r2SCAN run on Zr₂SiAs₃ [No. 115] finished: energy above hull = 33 meV/atom, cohesive energy = 5.01 eV/atom, states at Fermi level = 0.26 per eV per atom, unenhanced Sommerfeld coefficient = 3.72 mJ/(mol K²), density = 6.49 g/cm³
r2SCAN run on Fe₅CaAs₃ [No. 11] finished: energy above hull = 41 meV/atom, cohesive energy = 4.10 eV/atom, states at Fermi level = 0.40 per eV per atom, unenhanced Sommerfeld coefficient = 8.37 mJ/(mol K²), density = 6.62 g/cm³
PBEsol+DMFT run on Sn₄GaZnRu₆ [No. 191] finished: electronic heat capacity coefficient γ = 77.30 mJ/(mol K²)
r2SCAN+rVV10 run on amorphous H43Si30N17O10 at 2.040 g/cm³ (remark: a learned potential made the glass) finished: vibrational entropy at 300 K = 1.24 k_B per atom, zero-point energy = 157 meV/atom
r2SCAN, harmonic run on AlZr₂C MAX phase, element: Al finished: ratio of the lowest phonon gap's upper edge to its lower (1 if there is no gap) by r2SCAN = 1.15, zero-point energy by r2SCAN = 52.4 meV per atom, vibrational entropy at 298 K by r2SCAN = 95.6 J/(mol K), mean frequency of Al's vibrations by r2SCAN = 184 cm⁻¹, mean force constant of Al by r2SCAN = 65 N/m, root-mean-square displacement of Al along one axis at 0 K by r2SCAN = 0.065 Å
r2SCAN run on In₃RhMgCa [No. 51] finished: energy above hull = 5 meV/atom, cohesive energy = 3.29 eV/atom, states at Fermi level = 0.35 per eV per atom, unenhanced Sommerfeld coefficient = 4.98 mJ/(mol K²), density = 6.35 g/cm³
r2SCAN run on Ni₂As [No. 129] finished: energy above hull = 43 meV/atom, cohesive energy = 4.27 eV/atom, states at Fermi level = 0.90 per eV per atom, unenhanced Sommerfeld coefficient = 6.36 mJ/(mol K²), density = 8.61 g/cm³
r2SCAN run on PdRh₄La₆ [No. 121] finished: energy above hull = 88 meV/atom, cohesive energy = 5.18 eV/atom, states at Fermi level = 0.59 per eV per atom, unenhanced Sommerfeld coefficient = 15.3 mJ/(mol K²), density = 7.97 g/cm³